AgCd$_2$GaSe$_4$ (Cm, #8) by r²SCAN+rVV10 -> C$_{44}$ 14.3 GPa, C$_{55}$ 15.7 GPa, C$_{66}$ 12.1 GPa, C$_{15}$ 9.2 GPa, C$_{25}$ -1.3 GPa, C$_{35}$ -0.1 GPa